| Compound | Symmetry | Functional | Remark | Result |
|---|---|---|---|---|
| Sc3SiO | Pm-3m | HSE12s | - | cell volume (5 atoms) 79.09 Å³; volume per atom 15.82 Å³ |
| Ba2SbBr | P4/mmm | AM05 | - | unit cell volume (4 atoms) 162.5 Å³; volume per atom 40.63 Å³ |
| hexagonal NiMnSi | - | HSE06 | doubtful | unit cell volume (Z = 2) 74.80 Å³ |
| BaHCl3 | P21/c | r2SCAN+rVV10 | - | volume of the unit cell (20 atoms) 508.0 Å³ |